According to r²SCAN+U, Li2TlCoO4 (I-42m) has a m(Co) of 2.85 μ_B and a m(O) of 0.19 μ_B.